First-principles data

Sr2Ir4GeSb3 [P-4m2, #115], neutral Ge on the Ir site (site 3 of 3), 30-atom supercell, referenced to the pure elements
functional: r2SCAN
formation enthalpy: 1.17 eV

In5GaP5As [Pmm2, #25], neutral missing P atom (site 4 of 5), 24-atom supercell, referenced to the pure elements
functional: HSE06
remark: doubtful: it includes the strain energy of another functional's geometry
formation enthalpy: 3.05 eV

Nb6Mo5Al [C2/m], neutral Nb vacancy (next to 1 Al, 7 Mo and 6 Nb), 24-atom cell, from the pure elements
functional: OFR2
remark: doubtful: it includes the strain energy of another functional's geometry
formation enthalpy: 4.28 eV

yttrium carbide (Y5C) [R-3m, #166], neutral C interstitial, Y-rich limit, 24-atom supercell
functional: HSE06
remark: doubtful: it includes the strain energy of another functional's geometry
formation enthalpy: 0.28 eV

Y6CN2 [C2/m, #12], neutral missing N atom, under nitrogen-rich conditions
functional: r2SCAN+rVV10
formation enthalpy: 4.32 eV

Sr3Zn3Al intermetallic [P-1, #2], neutral missing Sr atom (15-fold site), 28-atom supercell, referenced to the pure elements
functional: PBEsol
formation enthalpy: 2.10 eV

copper cobalt telluride (CuCo2Te4) [I41/amd, #141], neutral Cu on the Co site, 28-atom supercell, referenced to the pure elements
functional: r2SCAN
formation enthalpy: 0.87 eV

Sc2Mg2Cu2AuZn [P-4m2, #115], neutral missing Sc atom, under scandium-rich conditions
functional: r2SCAN
formation enthalpy: 2.03 eV